Na2Cr2TiS6 (space group C2/m)
functional: DFT-r2SCAN
Na-site V_zz: -0.50 ×10²¹ V/m²
η_Q(Na): 0.00
absolute value of eQV_zz/h at the sodium nucleus: 1.26 MHz
highest Na NQR frequency: 0.631 MHz
Cr-site V_zz: -0.85 ×10²¹ V/m²
η_Q(Cr): 0.23

SrAgIn2 (space group R-3m)
functional: DFT-r2SCAN
In-site V_zz: 0.60 ×10²¹ V/m²
η_Q(In): 0.00
absolute value of eQV_zz/h at the indium nucleus: 11.2 MHz
highest In NQR frequency: 1.87 MHz

Y2MgRu (space group Pnma)
functional: DFT-r2SCAN
Ru-site V_zz: -7.80 ×10²¹ V/m²
η_Q(Ru): 0.03
absolute value of eQV_zz/h at the ruthenium nucleus: 86.8 MHz
highest Ru NQR frequency: 26.0 MHz

Rb2GaBS4 (space group Fddd)
functional: r2SCAN+rVV10
S-site V_zz: -11.1 ×10²¹ V/m²
η_Q(S): 0.72
absolute value of eQV_zz/h at the sulfur nucleus: 18.5 MHz
highest S NQR frequency: 10.1 MHz